Calculated properties

compound  symmetry  theory  remark  result
HfIr<sub>3</sub>H (hafnium iridium hydride)  Pm-3m  r²SCAN  -  unit cell volume 63.50 Å³; number of formula units Z 1
C<sub>2</sub>N<sub>4</sub>O<sub>4</sub>Se<sub>3</sub>  C2/c  r²SCAN+D3(BJ)  -  volume of the conventional unit cell (Z = 4) 829.4 Å³; volume per atom 15.95 Å³
Ca<sub>3</sub>TiCBi<sub>2</sub>  P-6m2  PBE  -  unit cell volume 183.4 Å³; number of formula units Z 1; volume per atom 26.21 Å³
LiCuMnS<sub>2</sub> (lithium copper manganese sulfide)  Fdd2  HSE06  -  unit cell volume 728.4 Å³; number of formula units Z 8
MnNiSe<sub>2</sub> (manganese nickel selenide)  P-4m2  LDA  -  unit-cell volume (Z = 1) 68.73 Å³
Tl<sub>2</sub>Tb<sub>2</sub>HfS<sub>6</sub> (thallium terbium hafnium sulfide)  C2/m  r²SCAN+rVV10  -  cell volume V (22 atoms) 586.5 Å³
Li<sub>4</sub>Mo<sub>3</sub>O<sub>8</sub> (lithium molybdenum oxide)  R3m  r²SCAN  -  volume of the conventional unit cell (hexagonal axes) 420.3 Å³; number of formula units Z 3
Sc<sub>4</sub>SbAsTe<sub>2</sub>  P2/m  r²SCAN  -  unit-cell volume 194.2 Å³; number of formula units Z 1
P8S19  R3  r²SCAN+D4  -  unit cell volume (hexagonal axes, 81 atoms) 2146 Å³
CuCoSnTe<sub>4</sub> (copper cobalt tin telluride)  Imma  BEEF-vdW  -  cell volume (Z = 4) 765.7 Å³
Mn<sub>5</sub>S<sub>2</sub>Te<sub>3</sub>  R3m  PET-OMat-S (machine-learned potential)  not the ground state  unit cell volume (hexagonal axes) 822.5 Å³; number of formula units Z 3
CdZn3S4  P3m1  PET-MAD-S 1.6+D3(BJ) (machine-learned potential)  -  unit cell volume 165.0 Å³; number of atoms in the cell 8
YTiGe (yttrium titanium germanide)  P4/nmm  HSE06  -  cell volume V (6 atoms) 125.5 Å³; volume per atom 20.91 Å³
ZnIn8Al6SiP16  P-4  r²SCAN+rVV10  -  cell volume 720.6 Å³; number of atoms in the cell 32
galena (lead sulfide)  Fm-3m  vdW-DF-cx  -  cell volume V (Z = 4) 212.0 Å³
ZnTh(BO<sub>3</sub>)<sub>2</sub>  P-4n2  r²SCAN  -  cell volume 250.6 Å³; number of atoms in the cell 20; volume per atom 12.53 Å³